Simulation summary

With r2SCAN+rVV10, we obtain for Al substituting for In in YCo2In (Pmma) (1 in 8) a density of states within about 0.4 eV of the Fermi energy of 0.699 states/eV per atom, a spin polarisation near the Fermi level of -33.49 %, a cell spin magnetic moment of 25.98 μ_B and a maximum site-projected spin moment of 1.901 μ_B.
Calculations on intermetallic Nb2VFe (P4/mmm) with DFT-HSE06 yield a density of states within about 0.4 eV of the Fermi energy of 0.515 states/eV per atom.
Calculations on La2CuSi2 (lanthanum copper silicide) (C2/m) with v2-sregTM yield a density of states within about 0.4 eV of the Fermi energy of 0.619 states/eV per atom.
With HSE12s, we obtain for Gd3AlO (gadolinium aluminum oxide) (P-4m2) (at 6 GPa) a density of states within about 0.4 eV of the Fermi energy of 0.422 states/eV per atom and a maximum site-projected spin moment of 7.110 μ_B.
Calculations on ZrTiSeTe3 (Pm) with rVV10 yield a density of states within about 0.4 eV of the Fermi energy of 0.473 states/eV per atom.
With rev-vdW-DF2, we obtain for Ta2ZnBr5Cl (Cm) (remark: doubtful: the average over energy may be far from the value at the Fermi level itself, and can even change the other way) a density of states within about 0.4 eV of the Fermi energy of 0.436 states/eV per atom.
Calculations on Au2AgIn2Sn (P-4m2) with DFT-HSE06 (remark: doubtful) yield a density of states within about 0.4 eV of the Fermi energy of 0.355 states/eV per atom.
Calculations on intermetallic Zr2CrZn3 (R-3m) with OFR2 yield a density of states within about 0.4 eV of the Fermi energy of 0.914 states/eV per atom and a maximum site-projected spin moment of 2.833 μ_B.
With DFT-r2SCAN, we obtain for Nb10AgAu (C2/m) a density of states within about 0.4 eV of the Fermi energy of 0.952 states/eV per atom, a Voigt–Reuss–Hill shear modulus of 52.09 GPa, an aggregate Young's modulus Y (VRH) of 142.4 GPa, a ν (Hill average) of 0.367, a v_L (polycrystal) of 5.100 km/s and a transverse acoustic velocity v_T in polycrystalline form of 2.334 km/s.
Calculations on the V_Nb[0] defect in NbMoN (niobium molybdenum nitride) (P4/nmm) (calculated in a cell of 24 atoms) with DFT-HSE06 yield a density of states within about 0.4 eV of the Fermi energy of 0.262 states/eV per atom.
Calculations on the Cu_Mg defect (next to 1 Mg, 3 Ru and 12 Zn) in intermetallic Mg3RuZn8 (P3m1) (site fraction 1/9) with r2SCAN+SOC yield a density of states within about 0.4 eV of the Fermi energy of 0.225 states/eV per atom.
Calculations on Nb2MoCo6Al3 (P4/mmm) with DFT-PBEsol yield a density of states within about 0.4 eV of the Fermi energy of 0.714 states/eV per atom.
Calculations on intermetallic BaAg2 (P6/mmm) with DFT-HSE06 yield a density of states within about 0.4 eV of the Fermi energy of 0.349 states/eV per atom.
With DFT-PBEsol, we obtain for intermetallic Y4CdAuZn2 (P2/m) ((2,2) superlattice) a density of states within about 0.4 eV of the Fermi energy of 0.820 states/eV per atom.
Calculations on SrCaTi4O8 (strontium calcium titanium oxide) (Amm2) with r2SCAN+D3(BJ) yield a density of states within about 0.4 eV of the Fermi energy of 0.406 states/eV per atom.
With rVV10, we obtain for Sb substituting for Si (site 3 of 3) in Co2Ni3Si10 (I4/mmm) (5% Sb) a density of states within about 0.4 eV of the Fermi energy of 0.215 states/eV per atom.
Calculations on intermetallic AgAu (Pm-3m) ((1,1) superlattice) with DFT-r2SCAN yield a density of states within about 0.4 eV of the Fermi energy of 0.264 states/eV per atom.
With v2-sregTM, we obtain for the Hf_Ta defect in intermetallic Ta2Pt (I4/mcm) (site fraction 1/16) a density of states within about 0.4 eV of the Fermi energy of 0.764 states/eV per atom.
With DFT (LDA), we obtain for Y2RuIr3Si4 (yttrium ruthenium iridium silicide) (P-4m2) a density of states within about 0.4 eV of the Fermi energy of 0.505 states/eV per atom.
Calculations on the Cr_Pd defect in CsCl-type PdIn (site fraction 1/16) with DFT-PBEsol yield a density of states within about 0.4 eV of the Fermi energy of 0.389 states/eV per atom, a spin polarisation near the Fermi level of -6.64 % and a maximum site-projected spin moment of 3.436 μ_B.
With SG4, we obtain for VNi3Se4 (vanadium nickel selenide) (P-42m) a density of states within about 0.4 eV of the Fermi energy of 0.852 states/eV per atom and a relative energy vs. P-43m ordering of 96.86 meV/atom.
Calculations on ZrSnPt3Se10 (P3m1) (+1.6% biaxial strain in the (0001) plane) with r2SCAN+D3(BJ) yield a density of states within about 0.4 eV of the Fermi energy of 0.171 states/eV per atom, an energy difference ΔE with respect to the unstrained lattice of 5.840 meV/atom and a mean in-plane normal stress in the tension-positive convention of 2.543 GPa.
With r2SCAN+rVV10, we obtain for MnFe2SiGe (Pm) a density of states within about 0.4 eV of the Fermi energy of 0.592 states/eV per atom, a spin polarisation near the Fermi level of -30.23 % and a maximum site-projected spin moment of 3.404 μ_B.
With N12, we obtain for the V_Mn[0] defect (site 1 of 3) in intermetallic Nb6Mn5Ru (Immm) (calculated in a cell of 24 atoms) a density of states within about 0.4 eV of the Fermi energy of 0.592 states/eV per atom.